Computed values

1. inverse Heusler GaMn₂Rh (space group F-43m, no. 216): r2SCAN unit cell volume 222.4 Å³, number of formula units Z 4